DFT results

r²SCAN predicts that the (101) facet of Ru2EuAs2 in I4/mmm, #139 (11.6 Å slab) has a WF of 4.60 eV. r²SCAN gives Cu2ScLaGe2 in P-3m1, #164 a ratio of absorption cross-section to particle volume for a small sphere suspended in water at wavelengths of 400 to 700 nm of 15 μm²/μm³ and a ratio of absorption cross-section to particle volume for a small sphere suspended in water at wavelengths of 700 to 1350 nm of 5.7 μm²/μm³. r2SCAN+U gives Cs3Fe2F9 in P63/mmc a θ_CW of 9.0 K. r²SCAN gives Y3La5O12 in I2_12_12_1, #24 (evaluated at temperature T = 600 K) a cubic anharmonicity of the forces at classical thermal amplitudes as a percentage of the harmonic term of 21, a four-phonon scattering as a percentage of all scattering of heat-carrying phonons of 5 and a percentage of lattice thermal conductivity from wave-like tunnelling of 24.